formula	symmetry	case	functional	remark	result
CaY2S4	No. 62	N_S center, Wyckoff position 4c at (0.47, 0.25, 0.12)	r2SCAN with HSE06 band edges	-	acceptor level (0/1-) above Ev 0.55 eV; acceptor level (0/1-) below Ec 1.91 eV
wolframite-type MgMoO4	-	Mg_i center	hybrid DFT (HSE06)	further charges may be stable	double donor level (2+/1+) above Ev 3.09 eV; double donor level (2+/1+) below Ec 0.85 eV; donor level (1+/0) above Ev 3.40 eV; donor level (1+/0) below Ec 0.55 eV
monoclinic HfO2	P21/c	S on O's site next to S on O's site	DFT (r2SCAN)	a level of S_O–S_O may be missing	transition level (4+/2+) above Ev 0.68 eV; transition level (2+/0) above Ev 1.72 eV; acceptor level (0/1-) above Ev 4.66 eV
ordered MgSn0.5Ge0.5N2	No. 31	H_i center	r2SCAN with HSE06 band edges	-	donor level (1+/0) above Ev 2.70 eV; donor level (1+/0) below Ec 0.03 eV
a-ZrO2	-	Ge_Zr center, avg. over sites	DFT (r2SCAN)	the same calculation in HSE06 failed its lab check; a learned potential made the glass	donor level (1+/0) above Ev 0.25 eV; acceptor level (0/1-) above Ev 3.50 eV; double acceptor level (1-/2-) above Ev 2.04 eV; transition level (0/2-) above Ev 2.77 eV
Y3GaS6	No. 36	Y_Ga center	r2SCAN with HSE06 band edges	-	transition level (0/2-) above Ev 2.66 eV; transition level (0/2-) below Ec 0.43 eV
CaCuN	P42/mmc	interstitial H	r2SCAN with HSE06 band edges	-	transition level (1+/1-) above Ev 1.02 eV; transition level (1+/1-) below Ec 0.36 eV
Sc2Se3	No. 12	N_Se center, Wyck. 4i, x/a = 0.26, y/b = 0, z/c = 0.75	r2SCAN with HSE06 band edges	-	acceptor level (0/1-) above Ev 0.01 eV; acceptor level (0/1-) below Ec 1.39 eV